According to DFT (r2SCAN), ScTi3B6C [R3m, rhombohedral] has a ρ_ph(300 K) along the best-conducting direction (r2SCAN) of 10.25 μΩ cm, a r2SCAN electrical resistivity anisotropy ratio (max/min) of 1.19, a ρ_ph(77 K) from Ziman's formula with r2SCAN of 0.25 μΩ cm, a r2SCAN relative temperature coefficient of the electron-phonon resistivity, d(ln ρ)/dT, at 300 K of 0.559 % per K, a Drude relaxation time at 300 K of 32.1 fs and a r2SCAN plasma frequency of 3.75 eV.